strontium tin antimonide (SrSn₂Sb₂) (R3̄m, #166) / r2SCAN+rVV10 (remark: metallic, and in good metals electrons carry most of the heat) / B/G: 1.41 / longitudinal elastic wave velocity (v_l): 3.67 km s⁻¹ / transverse wave speed c_T: 2.22 km s⁻¹ / mean acoustic wave velocity: 2.45 km s⁻¹ / Debye temperature: 230 K / minimum phonon thermal conductivity: 0.45 W/m·K
Mg3ZnGa2 (Cmmm) / r²SCAN (remark: metallic, and in good metals electrons carry most of the heat) / B/G: 2.03 / longitudinal elastic wave velocity (v_l): 4.67 km s⁻¹ / transverse wave speed c_T: 2.55 km s⁻¹ / mean acoustic wave velocity: 2.84 km s⁻¹ / Debye temperature: 322 K / minimum phonon thermal conductivity: 0.79 W/m·K
Tl2CdGeS4 (I-42m) / r2SCAN+rVV10 / B/G: 2.52 / longitudinal elastic wave velocity (v_l): 3.00 km s⁻¹ / transverse wave speed c_T: 1.53 km s⁻¹ / mean acoustic wave velocity: 1.71 km s⁻¹ / Debye temperature: 176 K / minimum phonon thermal conductivity: 0.40 W/m·K
C10H8N14Zn (P-1) / r2SCAN+rVV10 / B/G: 2.46 / longitudinal elastic wave velocity (v_l): 3.71 km s⁻¹ / transverse wave speed c_T: 1.90 km s⁻¹ / mean acoustic wave velocity: 2.13 km s⁻¹ / Debye temperature: 287 K / minimum phonon thermal conductivity: 0.86 W/m·K
GaBrCl (C2/m, #12) / r2SCAN+rVV10 / B/G: 1.62 / longitudinal elastic wave velocity (v_l): 2.80 km s⁻¹ / transverse wave speed c_T: 1.63 km s⁻¹ / mean acoustic wave velocity: 1.80 km s⁻¹ / Debye temperature: 175 K / minimum phonon thermal conductivity: 0.36 W/m·K
potassium lithium cerium selenide (K₂Li₂CeSe₄) (C2/m, #12) / r2SCAN+rVV10 / B/G: 1.80 / longitudinal elastic wave velocity (v_l): 3.75 km s⁻¹ / transverse wave speed c_T: 2.12 km s⁻¹ / mean acoustic wave velocity: 2.36 km s⁻¹ / Debye temperature: 237 K / minimum phonon thermal conductivity: 0.51 W/m·K
double perovskite La₂NiPtO₆ / r2SCAN+U / B/G: 2.74 / longitudinal elastic wave velocity (v_l): 5.48 km s⁻¹ / transverse wave speed c_T: 2.72 km s⁻¹ / mean acoustic wave velocity: 3.05 km s⁻¹ / Debye temperature: 391 K / minimum phonon thermal conductivity: 1.1 W/m·K
LiTbGe (P-62m) / r²SCAN (remark: metallic, and in good metals electrons carry most of the heat) / B/G: 1.26 / longitudinal elastic wave velocity (v_l): 4.53 km s⁻¹ / transverse wave speed c_T: 2.81 km s⁻¹ / mean acoustic wave velocity: 3.10 km s⁻¹ / Debye temperature: 337 K / minimum phonon thermal conductivity: 0.75 W/m·K
SrZnAs₂O₇ (P2₁/c, #14) / r²SCAN / B/G: 1.85 / longitudinal elastic wave velocity (v_l): 4.85 km s⁻¹ / transverse wave speed c_T: 2.72 km s⁻¹ / mean acoustic wave velocity: 3.03 km s⁻¹ / Debye temperature: 376 K / minimum phonon thermal conductivity: 1.0 W/m·K
CaPdSn3 (I4mm) / r²SCAN (remark: metallic, and in good metals electrons carry most of the heat) / B/G: 5.08 / longitudinal elastic wave velocity (v_l): 3.56 km s⁻¹ / transverse wave speed c_T: 1.40 km s⁻¹ / mean acoustic wave velocity: 1.59 km s⁻¹ / Debye temperature: 161 K / minimum phonon thermal conductivity: 0.41 W/m·K
Zr₄Mn₂In₅ intermetallic (P2/m, #10) / r²SCAN (remark: metallic, and in good metals electrons carry most of the heat) / B/G: 1.66 / longitudinal elastic wave velocity (v_l): 4.58 km s⁻¹ / transverse wave speed c_T: 2.65 km s⁻¹ / mean acoustic wave velocity: 2.94 km s⁻¹ / Debye temperature: 316 K / minimum phonon thermal conductivity: 0.72 W/m·K
strontium silicide (Sr₄Si₂₃) (Pm3̄n, #223) / r²SCAN (remark: metallic, and in good metals electrons carry most of the heat) / B/G: 1.75 / longitudinal elastic wave velocity (v_l): 6.99 km s⁻¹ / transverse wave speed c_T: 3.98 km s⁻¹ / mean acoustic wave velocity: 4.42 km s⁻¹ / Debye temperature: 485 K / minimum phonon thermal conductivity: 1.1 W/m·K
layered perovskite Sr₂Nb₂O₇ (Cmc2₁, #36) / r²SCAN / B/G: 1.78 / longitudinal elastic wave velocity (v_l): 6.10 km s⁻¹ / transverse wave speed c_T: 3.46 km s⁻¹ / mean acoustic wave velocity: 3.85 km s⁻¹ / Debye temperature: 476 K / minimum phonon thermal conductivity: 1.3 W/m·K
barium strontium magnesium sulfide (BaSrMgS₃) (Pnma, #62) / r2SCAN+rVV10 / B/G: 1.79 / longitudinal elastic wave velocity (v_l): 4.87 km s⁻¹ / transverse wave speed c_T: 2.75 km s⁻¹ / mean acoustic wave velocity: 3.06 km s⁻¹ / Debye temperature: 308 K / minimum phonon thermal conductivity: 0.66 W/m·K
Ca₃Pd₃Ga₈ intermetallic (Immm, #71) / r²SCAN (remark: metallic, and in good metals electrons carry most of the heat) / B/G: 1.65 / longitudinal elastic wave velocity (v_l): 4.65 km s⁻¹ / transverse wave speed c_T: 2.69 km s⁻¹ / mean acoustic wave velocity: 2.99 km s⁻¹ / Debye temperature: 336 K / minimum phonon thermal conductivity: 0.80 W/m·K
NbMnFeGa intermetallic (F4̄3m, #216) / r²SCAN (remark: metallic, and in good metals electrons carry most of the heat) / B/G: 2.66 / longitudinal elastic wave velocity (v_l): 5.24 km s⁻¹ / transverse wave speed c_T: 2.62 km s⁻¹ / mean acoustic wave velocity: 2.94 km s⁻¹ / Debye temperature: 360 K / minimum phonon thermal conductivity: 0.99 W/m·K